Calculated properties

Crystal; Symmetry; Functional; Result
orthorhombic Sc2MgZr4; Cmmm; DFT (r2SCAN); "ρ × λ (worst axis) 33.6 ×10⁻¹⁶ Ω m²; spin polarization P of the electric current -8 %"
hexagonal Sc3Ru3GeSi2; P-62m; DFT (r2SCAN); ρ × λ (worst axis) 256 ×10⁻¹⁶ Ω m²